Simulation summary

DFT (r2SCAN) run on Nb2V3W2 (space group C2/m) finished: niobium electric field gradient (Vzz) = -6.72 ×10²¹ V/m², electric field gradient asymmetry η at the niobium nucleus = 0.13, absolute value of eQV_zz/h at the niobium nucleus = 52.0 MHz, highest nuclear quadrupole resonance frequency of niobium = 8.65 MHz, tungsten electric field gradient (Vzz) = -8.12 ×10²¹ V/m², electric field gradient asymmetry η at the tungsten nucleus = 0.46
DFT (r2SCAN) run on ZrSnO4 (space group Cmmm) finished: per-axis rms displacement of Zr atoms from equilibrium at 0 K = 0.033 Å, per-axis rms displacement of Sn atoms from equilibrium at 0 K = 0.030 Å, per-axis rms displacement of O atoms from equilibrium at 0 K = 0.054 Å
DFT (r2SCAN) run on Mg2NiCu5 (space group P4/mmm) finished: bulk modulus B = 118 GPa
r2SCAN+rVV10 run on Hf2TiMnAl3 (space group P6mm), uniaxially strained by -2% along [11-20] (remark: doubtful) finished: cell volume per atom = 17 Å3/atom
DFT (r2SCAN) run on Ba2Lu2O5 (space group Ima2) finished: single-crystal elastic constant C11 = 147 GPa, single-crystal elastic constant C12 = 78.2 GPa, single-crystal elastic constant C13 = 65.0 GPa, single-crystal elastic constant C22 = 167 GPa, single-crystal elastic constant C23 = 59.8 GPa, single-crystal elastic constant C33 = 162 GPa
PET-MAD-S 1.6 (machine-learned potential) run on Na5H4F (space group R-3m) finished: bulk modulus B = 24 GPa
DFT (r2SCAN) run on Cr5Te6Se2 (space group C2/m) finished: cell volume per atom = 25 Å3/atom
r2SCAN+rVV10 run on NaHgAs (11-22) surface (space group P-62m) finished: surface energy = 0.5 J/m2